Simulation summary

[SOGGA] tetragonal Cu3AsTe4 (I-42m, no. 121): cell volume V (Z = 2) = 408.6 Å³, volume per atom = 25.54 Å³
[r2SCAN+rVV10] orthorhombic K2SnS3 (Cmc2_1, no. 36): cell volume V (Z = 4) = 690.5 Å³
[r2SCAN] triclinic Bi7SbO12 (P1, no. 1): cell volume V (Z = 1) = 361.2 Å³
[PET-OMat-S (machine-learned potential)] tetragonal Cs5AuCl4 (I4/mmm, no. 139): cell volume V (Z = 2) = 913.1 Å³
[PBE] trigonal CoCu2 (P-3m1, no. 164): cell volume V (3 atoms) = 34.68 Å³
[LAK] tetragonal MgZnP4 (P4_1, no. 76): cell volume V = 522.2 Å³, number of formula units Z = 4
[r2SCAN] orthorhombic HoCrB4 (Pbam, no. 55): cell volume V (24 atoms) = 233.0 Å³
[r2SCAN+D3(BJ)] rhombohedral ScIn2Ga2N5 (R3m, no. 160): cell volume V (hexagonal axes) = 406.1 Å³, number of formula units Z = 3, volume per atom = 13.54 Å³
[r2SCAN] orthorhombic LiZnGa (Pnma, no. 62): cell volume V (Z = 4) = 175.2 Å³
[r2SCAN+rVV10] Fe3Pt12Cu (P4/mmm) (remark: not the ground state): cell volume V = 231.2 Å³, number of atoms in the cell = 16
[r2SCAN] SrScO (Cmcm): cell volume V (12 atoms) = 300.8 Å³
[r2SCAN+rVV10] orthorhombic Ba3Zr2O5(O2)2 (Cmce, no. 64): cell volume V = 817.6 Å³, number of atoms in the cell = 56